Computed values

monoclinic Pd₈GeTe₂ (C2/m, monoclinic) / DFT (r2SCAN) / plasma frequency: 3.53 eV / rms Fermi velocity: 4.61 ×10⁵ m/s / resistivity times mean free path: 19.9 ×10⁻¹⁶ Ω m² / lowest plasma frequency: 2.74 eV / highest plasma frequency: 3.92 eV / resistivity times mean free path along best axis: 15.8 ×10⁻¹⁶ Ω m²
ScMg2In (Cmcm) / DFT (r2SCAN) / plasma frequency: 3.68 eV / rms Fermi velocity: 5.14 ×10⁵ m/s / resistivity times mean free path: 20.3 ×10⁻¹⁶ Ω m² / lowest plasma frequency: 3.31 eV / highest plasma frequency: 4.12 eV / resistivity times mean free path along best axis: 17.3 ×10⁻¹⁶ Ω m²
orthorhombic Au₈In₂Al₃ (Cmmm, orthorhombic) / DFT (r2SCAN) / plasma frequency: 6.23 eV / rms Fermi velocity: 9.88 ×10⁵ m/s / resistivity times mean free path: 13.4 ×10⁻¹⁶ Ω m² / lowest plasma frequency: 5.74 eV / highest plasma frequency: 6.84 eV / resistivity times mean free path along best axis: 11.3 ×10⁻¹⁶ Ω m²
trigonal Zr₉C₄O₂ (P3̄c1, trigonal) / DFT (r2SCAN) / plasma frequency: 2.19 eV / rms Fermi velocity: 1.94 ×10⁵ m/s / resistivity times mean free path: 22.5 ×10⁻¹⁶ Ω m² / lowest plasma frequency: 2.17 eV / highest plasma frequency: 2.22 eV / resistivity times mean free path along best axis: 21.8 ×10⁻¹⁶ Ω m²
Ba3Bi2Sb4 (C2/m) / r2SCAN+rVV10 / plasma frequency: 2.53 eV / rms Fermi velocity: 7.26 ×10⁵ m/s / resistivity times mean free path: 59.5 ×10⁻¹⁶ Ω m² / lowest plasma frequency: 1.17 eV / highest plasma frequency: 3.03 eV / resistivity times mean free path along best axis: 42.0 ×10⁻¹⁶ Ω m²
monoclinic BaP₅ (P2₁/m, monoclinic) / r2SCAN+rVV10 / plasma frequency: 1.92 eV / rms Fermi velocity: 3.21 ×10⁵ m/s / resistivity times mean free path: 46.1 ×10⁻¹⁶ Ω m² / lowest plasma frequency: 0.96 eV / highest plasma frequency: 2.76 eV / resistivity times mean free path along best axis: 25.1 ×10⁻¹⁶ Ω m²
hexagonal K₅Cd₃F₁₂ (P6̄2m, hexagonal) / DFT (r2SCAN) / plasma frequency: 0.42 eV / rms Fermi velocity: 0.43 ×10⁵ m/s / resistivity times mean free path: 132 ×10⁻¹⁶ Ω m² / lowest plasma frequency: 0.22 eV / highest plasma frequency: 0.66 eV / resistivity times mean free path along best axis: 60.3 ×10⁻¹⁶ Ω m²
Sr2Ca6Ru (Fm-3m) / DFT (r2SCAN) / plasma frequency: 2.88 eV / rms Fermi velocity: 4.18 ×10⁵ m/s / resistivity times mean free path: 26.0 ×10⁻¹⁶ Ω m² / spin polarisation of current: -23 %
tetragonal LaRhGe₂Si (I4mm, tetragonal) / DFT (r2SCAN) / plasma frequency: 4.32 eV / rms Fermi velocity: 6.42 ×10⁵ m/s / resistivity times mean free path: 17.7 ×10⁻¹⁶ Ω m² / lowest plasma frequency: 4.25 eV / highest plasma frequency: 4.47 eV / resistivity times mean free path along best axis: 15.7 ×10⁻¹⁶ Ω m²
hexagonal Y₃RuAl₃Si₂ (P6̄2m, hexagonal) / DFT (r2SCAN) / plasma frequency: 2.07 eV / rms Fermi velocity: 3.20 ×10⁵ m/s / resistivity times mean free path: 39.1 ×10⁻¹⁶ Ω m² / lowest plasma frequency: 1.81 eV / highest plasma frequency: 2.52 eV / resistivity times mean free path along best axis: 29.0 ×10⁻¹⁶ Ω m²
LaSc2Co9 (R-3m) / DFT (r2SCAN) / plasma frequency: 2.89 eV / rms Fermi velocity: 2.10 ×10⁵ m/s / resistivity times mean free path: 16.4 ×10⁻¹⁶ Ω m² / lowest plasma frequency: 2.62 eV / highest plasma frequency: 3.36 eV / resistivity times mean free path along best axis: 13.9 ×10⁻¹⁶ Ω m²
CaSc2Au3 (P4/mmm) / DFT (r2SCAN) / plasma frequency: 5.00 eV / rms Fermi velocity: 5.84 ×10⁵ m/s / resistivity times mean free path: 12.3 ×10⁻¹⁶ Ω m² / lowest plasma frequency: 3.17 eV / highest plasma frequency: 5.70 eV / resistivity times mean free path along best axis: 10.0 ×10⁻¹⁶ Ω m²